Computed values

r2SCAN+rVV10 shifted to the HSE06 gap gives Sr3PdAs2 [Pnma] a n∞ of 3.31, a clamped-ion dielectric permittivity ε(∞) of 10.9, an index of refraction at 589 nm of 3.59, a birefringence Δn at long wavelengths of 0.321, a Δn at 589 nm of 0.291 and a direct-transition absorption onset at α = 1 × 10⁴ cm⁻¹ of 0.60 eV.

r2SCAN+U shifted to the HSE06 gap gives Ra2MnTaO6 [I4/mmm] a n∞ of 2.15, a clamped-ion dielectric permittivity ε(∞) of 4.61, an index of refraction at 589 nm of 2.22, a birefringence Δn at long wavelengths of 0.136, a Δn at 589 nm of 0.179 and a constringence of 19.

r2SCAN shifted to the HSE06 gap predicts that TlHgScF6 [P312] has a n∞ of 1.61, a clamped-ion dielectric permittivity ε(∞) of 2.60, an index of refraction at 589 nm of 1.64, a birefringence Δn at long wavelengths of 0.028, a Δn at 589 nm of 0.029 and a constringence of 33.

r2SCAN shifted to the HSE06 gap predicts that CaZrV2O8 [I-4m2] has a n∞ of 2.11, a clamped-ion dielectric permittivity ε(∞) of 4.46, an index of refraction at 589 nm of 2.17, a birefringence Δn at long wavelengths of 0.187, a Δn at 589 nm of 0.203 and a constringence of 24.